Calculated properties

YRh2B2C in I4/mmm / DFT-r2SCAN / crystallographic density Dx: 7.42 g cm⁻³ / energy relative to the most stable decomposition products: -4 meV per atom / E_coh: 6.49 eV/atom / DOS at the Fermi level: 0.34 per eV per atom
Cu6NiSr2Zn in #12 / DFT-r2SCAN / interband imaginary permittivity ε″ at 0.5 eV: 78 / interband imaginary permittivity ε″ at 0.75 eV: 41 / interband imaginary permittivity ε″ at 1 eV: 31 / interband imaginary permittivity ε″ at 1.25 eV: 26 / interband imaginary permittivity ε″ at 1.5 eV: 23 / interband imaginary permittivity ε″ at 2 eV: 15
Ag3Ca10Sr in #225 / DFT-r2SCAN / Sr 4d partial density of states at the Fermi level per eV per Sr atom: 1.19 / Ca 3d partial density of states at the Fermi level per eV per Ca atom: 0.60 / Ag 4d partial density of states at the Fermi level per eV per Ag atom: 0.024
Ag2Cl6PbSr in #148, under uniaxial strain of -1.5% in the [1-100] direction / DFT-HSE06 / lowest zone-center optical phonon frequency (negative if imaginary): 18.76 cm^-1
Ge2Ru2Y(100) surface in #139, 4.2 Å thick film / DFT-r2SCAN / γ_surf: 1.9 J/m^2
CoK3Rh2Se6 in #12 / DFT-r2SCAN / convex hull distance ΔE_hull: 37 meV per atom / E_coh: 3.59 eV/atom / crystallographic density Dx: 5.30 g cm⁻³
cubic C(110) on NbFeSb(110) / r2SCAN+rVV10 / minimum distance across the interface d_min: 2.10 Å
Al2MnO6Pb in #146 / DFT-r2SCAN (remark: not the ground state) / formation energy: -2.3 eV/atom
double perovskite barium manganese tungstate / DFT-HSE06 (remark: with a line 86% as strong at 298 cm⁻¹) / HSE06 frequency of the most intense IR mode: 574 cm^-1
scandium(III) telluride in #148 / r2SCAN+rVV10 / K0: 42 GPa
C4K2N4PdS4 in #14 / DFT-r2SCAN / E(VB) − E(VB−1): 0.00 eV
In2AlBN4 in Amm2 / DFT-PBEsol / cell volume per atom: 11 Å³/atom